rhombohedral Pd15P2 (R-3) was studied in DFT-r2SCAN, where its elastic modulus c11 equals 204 GPa, its elastic modulus c12 equals 146 GPa, its elastic modulus c13 equals 138 GPa, its elastic modulus c33 equals 210 GPa, its elastic modulus c44 equals 43.1 GPa and its elastic modulus c14 equals 19.9 GPa.

tetragonal PbSi6C7 (I-4m2) was studied in DFT-PBEsol, where its c33 equals 337.0 GPa, its c44 equals 182.1 GPa, its Poisson's ratio from the Hill-averaged bulk and shear moduli equals 0.198, its vL (polycrystal) equals 9.121 km s⁻¹, its polycrystalline transverse sound velocity equals 5.600 km s⁻¹ and its ΘD (elastic) equals 821.2 K.

Al2Te3 (I41md) was studied in DFT-r2SCAN, where its hole effective mass (harmonic mean over directions) equals 0.454 m₀ and its median photon energy of the optical transitions equals 5.124 eV.

Within r2SCAN+rVV10, monoclinic LiHSO4 (P21/c) is found to have an average electron effective mass of 0.61 m₀.

monoclinic Ag2RhCa8 (C2/m) was studied in DFT-r2SCAN, where its N_3d(EF) of Ca in states/(eV·Ca atom) equals 0.59, its N_4d(EF) of Rh in states/(eV·Rh atom) equals 0.14 and its N_4d(EF) of Ag in states/(eV·Ag atom) equals 0.022.

Bi2Se3 (P-3m1) was studied in r2SCAN+rVV10, where its maximum phonon wavenumber equals 184 cm-1, its phonon band centre equals 103 cm-1, its Debye temp. (from avg. phonon frequency) equals 197 K, its largest phonon DOS gap equals 0 cm-1, its zero-point energy equals 19.1 meV/atom and its constant-volume specific heat (Cv, 298 K) equals 0.186 J/(g K). In experiments on Bi2Se3 (R-3m), the Debye temperature is 182 K.

An Al atom occupying a C lattice site (AlC) (2-fold site) in monoclinic CsC2N5 (C2/c) (1 in 8) was studied in r2SCAN+rVV10, where its total magnetic moment per cell equals 1 μB and its largest local magnetic moment (spin contribution) equals 0.652 μB.

Within BLYP, coulsonite (V2FeO4) is found to have a net spin moment of 0.00 μB/atom. In experiments on it, the saturation moment per atom is 0.151 μB (spinel).

Within r2SCAN+rVV10 with HSE06 band edges, a MoSi2 (001) [I4/mmm] contact to HfO2 (111) [Fm-3m] (remark: this method failed a lab check: a barrier's change between two metals on one substrate) is found to have a φBn of 1.78 eV and a φBp of 3.66 eV.

Within DFT-r2SCAN, LaPd2Ag3 (P6/mmm) is found to have a wavelength of the dip in R(λ) of 420 nm and a reflectance at the dip of 46 %.

Within r2SCAN+U, Sr2MnTeO6 (P21/c) is found to have a me* along b of 0.44 m₀, an electron effective mass at 8° from the normal to the ab plane of 0.46 m₀ and an effective mass of electrons at an angle of 8° to the crystallographic a axis of 0.50 m₀.

tetragonal Cr5Mo4(110) (I4/mmm) (18.9 Å film) was studied in DFT-HSE06 (remark: doubtful: it includes the strain energy of another functional's geometry), where its surface energy γ equals 3.16 J/m².

Within r2SCAN+rVV10, Rb5SmO4 (Pmmn) is found to have an a-axis hole effective mass of 2.7 m₀, a b-axis hole mass mh,b of 4.4 m₀ and a hole mass parallel to the c-axis of 5.2 m₀.

NiC2O4 (P21/c) (at 600 K) was studied in r2SCAN+U, where its 50% thermal conductivity accumulation frequency at 100 nm grain size equals 98 cm-1 and its 90% thermal conductivity accumulation frequency at 100 nm grain size equals 231 cm-1.

Within DFT-r2SCAN, Cu4Au3Ga2 (C2/m) is found to have a hyperbolic spectral bandwidth Δ(ħω) of 0.00 eV and an average interband dielectric loss factor ε″ over the 800–2500 nm band of 45.

Within SevenNet-l3i5 (machine-learned potential), the neutral Ge self-interstitial (Ge_i) in monoclinic PtIr3Ge4 (Pm) (32-atom cell, from the pure elements) is found to have a formation energy E_f of 2.16 eV.

Within DFT-r2SCAN, HfRhIr2 (P4/mmm) is found to have a density of 18.22 g/cm3, a formation energy with respect to competing phases of -2 meV/atom, a cohesive energy per atom of 7.36 eV/atom and a N(EF) of 0.68 per eV per atom.

Within r2SCAN+rVV10, BiVO4 (010) [Pbcn] covered by SmRh (110) [Pm-3m] (remark: this method failed a lab check: work of separation) is found to have an interfacial work of separation of 1.93 J/m².

Within r2SCAN+rVV10 with HSE06 band edges, a Eu atom occupying a Ca lattice site (EuCa) in rock-salt CaSe is found to have a number of unpaired electrons (q = +1) of 6 and a number of unpaired electrons (q = 0) of 7.

Within r2SCAN+U, hexagonal CoSrO3 is found to have an avg. spin mag. moment per Co (own + induced) of 1 μB.

Within DFT-HSE06, triclinic C5H4N2O3S2 (P-1) is found to have a calculated Eg^dir of 3.27 eV and a calculated band gap with SOC of 3.04 eV.

Within DFT-r2SCAN, rhombohedral Sc8C4N (R-3m) is found to have a B0 of 111 GPa.

Within DFT-r2SCAN, orthorhombic In3Pt2Ti2Sc (Amm2) (remark: metallic, and in good metals electrons carry most of the heat) is found to have a Pugh's ratio B/G of 2.18, a P-wave velocity VP of 4.52 km s⁻¹, a vt of 2.41 km s⁻¹, a Debye velocity of 2.69 km s⁻¹, a Debye temperature TD of 301 K and a minimum lattice thermal conductivity of 0.73 W/(m K).

Cmcm YGe3(001) on C2/c SrAl4O7(110) was studied in r2SCAN+rVV10 with HSE06 band edges (remark: this method failed a lab check: a barrier's change between two metals on one substrate), where its φBn equals 1.72 eV and its φBp equals 3.87 eV.